Computed values

Rb2HgI2Cl2 in P21/m was studied in r2SCAN+rVV10, where its energy above the convex hull equals 0.0 meV per atom, its E_coh equals 2.58 eV atom⁻¹, its crystal density equals 4.56 g/cm^3 and its heat of formation with spin-orbit effects included equals -1.446 eV atom⁻¹. the barium magnesium gallium arsenide Ba2MgGa2As4 in C2/m was studied in r2SCAN+rVV10, where its formation energy from the elements equals -0.90 eV atom⁻¹. BaNiZn2Ga intermetallic in P4/mmm was studied in r²SCAN, where its density of states at the Fermi level equals 0.53 per eV per atom. ZnTeO3 in Pnma was studied in r²SCAN, where its Eg (r2SCAN, no SOC) equals 3.43 eV. a Ni2Ge(101) (Pnma) contact on Ge2Sb2Te5(0001) (P-3m1) was studied in r2SCAN+rVV10 with HSE06 band edges (remark: this method failed a lab check: a barrier's change between two metals on one substrate), where its n-type Schottky barrier equals 0.21 eV and its p-type Schottky barrier equals 0.12 eV. Within r²SCAN, the actinium ruthenium germanide AcRu2Ge2 in I4/mmm is found to have a crystal density of 9.64 g/cm^3, a formation energy ΔEcp relative to the most competing phases of -177 meV per atom, an E_coh of 5.48 eV atom⁻¹ and a DOS at the Fermi level of 0.33 per eV per atom. A (111) slab of lithium palladium hydride LiPd3H4 in Cccm was studied in r²SCAN, where its surface energy per unit area equals 0.95 J m⁻². ScMoMn in Imma was studied in r²SCAN, where its scandium electric field gradient (Vzz) equals -0.82 ×10²¹ V/m², its asymmetry parameter η of the Sc EFG tensor equals 0.88, its magnitude of CQ(Sc) equals 4.38 MHz, its highest ν_NQR(Sc) equals 0.861 MHz, its molybdenum electric field gradient (Vzz) equals 9.99 ×10²¹ V/m² and its asymmetry parameter η of the Mo EFG tensor equals 0.42. the zirconium tantalum carbide ZrTa3C4 in I4/mmm was studied in r²SCAN, where its formation energy from the elements equals -0.76 eV atom⁻¹. Within HSE, CsSi3As3 in Pmn21 is found to have a theoretical bandgap energy of 1.30 eV. Within HSE, a (10-10) slab of D019 Ti3In (t_film = 15.2 Å) is found to have a mean density of states in a window of roughly ±0.2 eV centred on EF of 0.725 states/eV per atom. Within GGA-PBEsol, the zirconium manganese germanide ZrMnGe in I4/mmm ([001] axis strained uniaxially by +0.75%) is found to have a theoretical bandgap energy of 0.00 eV. Within HSE06+D3, Hg3Ga2Sn6I14Br2Cl8 in P-1 is found to have a theoretical bandgap energy of 2.62 eV. Within PET-OMAD-S (machine-learned potential), Ga2InPAs2 in Imm2 is found to have a formation energy from the elements of -0.29 eV atom⁻¹. A (100) slab of MnFe2Co3 intermetallic in Cmmm (t_film = 8.3 Å) was studied in r²SCAN, where its mean nearest-neighbor separation equals 2.392 Å, its film thickness measured between the outermost atomic centers equals 7.800 Å and its minimum atomic pair distance r_min equals 2.335 Å. In3Ga3P4As2 in C222 (superlattice, 2/2 stacking) was studied in LDA, where its theoretical bandgap energy equals 0.38 eV.